Calculated properties

With SevenNet-0 (machine-learned potential), we obtain for MnRuAs [P-62m] a unit cell volume (Z = 3) of 134.1 Å³.
Calculations on IrAsS [Pmn21] with PET-MAD-S 1.6 (machine-learned potential) yield a unit cell volume of 101.8 Å³ and a number of formula units Z of 2.